Computed values

Crystal; Space group; System; Theory; Remark; Result
iodosyl sulfate (SI2O6); C2/c; N_{O} defect, on the 8f position with (x, y, z) = (0.22, 0.49, 0.14); r2SCAN+rVV10 with HSE06 band edges; -; spectral width of the emission at T = 300 K (e⁻ capture, initial q = 0) 0.60 eV
Al4Se3S; Cm; -; rVV10; without LO-TO splitting; top zone-centre optical mode 449 cm-1
Sc4C2SbSe; P-6m2; -; r2SCAN meta-GGA; -; "λ at the reflectance dip 620 nm; reflectivity at the dip 41 %"
YP2O7; Pa-3; -; r2SCAN meta-GGA; -; E_form -2.61 eV/atom
a-O63.64La18.18Si18.18; -; Fe_{Si} defect; HSE06 hybrid DFT; "this method missed its lab check; a learned potential made the glass"; "trap level σ over sites (vertical transition +1 → 0, energies from Ev) 1.00 eV; trap level σ over sites (vertical transition 0 → -1, energies from Ev) 0.49 eV; trap level σ over sites (vertical transition -1 → 0, energies from Ev) 0.25 eV; trap level σ over sites (vertical transition -1 → -2, energies from Ev) 0.31 eV; trap level σ over sites (vertical transition -2 → -1, energies from Ev) 0.36 eV; trap level σ over sites (vertical transition -3 → -2, energies from Ev) 0.59 eV"
SrSe4Br6; P-1; -; r2SCAN+rVV10 shifted to the HSE06 gap; -; "589 nm refractive index along an indicatrix axis inclined at 28° to a 2.70; refractive index at 589 nm in a direction 26° from the b axis 3.01; index of refraction at 589 nm for light polarized 12° from the c-axis 3.16"
C12H12CuN10O6; P-1; -; r2SCAN+rVV10 shifted to the HSE06 gap; -; "refractive index extrapolated to infinite wavelength 1.74; ε_inf 3.03; real part of the complex refractive index at 589 nm 1.77; birefringence Δn at long wavelengths 0.160; birefringence Δn at 589 nm 0.167; Abbe value 34"
rubidium pentasulfide (Rb2S5); P2_12_12_1; (010)-oriented surface, terminated by half a layer of Rb2S2, with S, S, S, RbS, RbS, S, S, S and Rb2S2 beneath, from the bulk band edges; r2SCAN+rVV10; -; surface ionization potential 4.56 eV
AgAu4ZnAl2; R-3m; -; r2SCAN meta-GGA; -; "L* value 87; color coordinate a* 1; b* value -2; C*ab 2"
Mg2Ge2As3P; C2; -; G0W0 from r2SCAN (with r2SCAN's spin-orbit coupling added); -; calculated Eg,dir − Eg (G0W0+SOC) 0.00 eV
La9In3C2; P-3m1; -; r2SCAN meta-GGA; -; "La-5d N(EF) per eV per La atom 0.66; La-4f N(EF) per eV per La atom 0.056; In-5s N(EF) per eV per In atom 0.002; In-5p N(EF) per eV per In atom 0.18; C-2p N(EF) per eV per C atom 0.048"
TlAl3P4; P3m1; -; HSE06 hybrid DFT; -; lowest zone-center optical phonon frequency (negative if imaginary) 50.41 cm-1